First-principles data

DFT-r2SCAN predicts that DyCr4Al8(110) surface [I4/mmm] (terminated by a half-occupied layer of Cr, with 2 Al beneath) has a surface energy of 1.8 J/m^2.

r2SCAN+rVV10 predicts that caesium magnesium chloride(30-31) surface [P63/mmc] has a surface energy of 0.3 J/m^2.

DFT-r2SCAN predicts that the (10-12) surface of YAu2Ga [P63/mmc] (ending in half a plane of Au over YAu) has a surface energy of 1.1 J/m^2.

DFT-r2SCAN gives BaSiP2(11-2) surface [C2/c] a surface energy of 0.7 J/m^2.

DFT-PBEsol gives CdZnS2(100) surface [P-4m2] (film 5.9 angstroms in thickness) a surface energy of 0.5 J/m^2.

DFT-r2SCAN gives NiPdSi2(010) surface [Pmc21] (Pd-terminated, with Si beneath) a surface energy of 1.9 J/m^2.

r2SCAN+rVV10 gives La2Sc3Ga4(110) surface [P21/c] a surface energy of 1.4 J/m^2.

r2SCAN+rVV10 predicts that Sr2LuBiO6(10-1) surface [P21/c] has a surface energy of 1.4 J/m^2.

DFT-HSE06 gives Mg6Ga5Al(001) surface [Immm] (film 12.8 angstroms in thickness) (remark: doubtful: it includes the strain energy of another functional's geometry) a surface energy of 0.7 J/m^2.

DFT-r2SCAN gives rock salt magnesium selenide(210) surface [Fm-3m] (MgSe-terminated, with MgSe beneath) a surface energy of 0.6 J/m^2.

r2SCAN+rVV10 gives C10H8CoN2S2(11-1) surface [C2/c] (terminated by H (out of CoH), with C, N, H (out of CH), C, a half-occupied layer of C, H, C (out of CH), C, C4H4S2, CN, H, Co (out of CoH) and CoH beneath) a surface energy of 0.4 J/m^2.

DFT-r2SCAN gives Ni3Sn2(101) surface [Pnma] (Sn-terminated, with 2 Ni beneath) a surface energy of 1.4 J/m^2.

r2SCAN+rVV10 predicts that Ag3TaTe4(100) surface [P-43m] has a surface energy of 0.4 J/m^2.

DFT-r2SCAN predicts that Cs12Li5AuTa6O24(001) surface [Cm] has a surface energy of 0.3 J/m^2.

DFT-r2SCAN predicts that LaRh6In5(010) surface [Cmmm] (film 13.6 angstroms in thickness) has a surface energy of 1.4 J/m^2.

DFT-r2SCAN predicts that the (11-20) surface of Sc2Al4WO12 [R-3] has a surface energy of 1.5 J/m^2.

DFT-PBEsol predicts that the (110) surface of Sc5RhAu4 [P4/mmm] (4.7 Å film) has a surface energy of 1.3 J/m^2.

r2SCAN+rVV10 gives ZrVGe(001) surface [I4/mmm] (film 21.6 angstroms in thickness) a surface energy of 2.0 J/m^2.

r2SCAN+rVV10 predicts that CdSb2(100) surface [I4122] has a surface energy of 0.5 J/m^2.

DFT-r2SCAN predicts that perovskite CaTcO3(100) surface has a surface energy of 1.6 J/m^2.

DFT-r2SCAN gives V2Te2O9(110) surface [Fdd2] (O-terminated, with O, O, Te, VO, TeO, VO3 and 2 O beneath) a surface energy of 0.4 J/m^2.

r2SCAN+U predicts that FeSnF4(001) surface [P-1] (Sn-terminated, with 2 F beneath) has a surface energy of 0.2 J/m^2.

DFT-r2SCAN gives Mg3RhSn(110) surface [Cmcm] a surface energy of 1.0 J/m^2.

DFT-r2SCAN predicts that TaNbC2(101) surface [C2/m] has a surface energy of 1.6 J/m^2.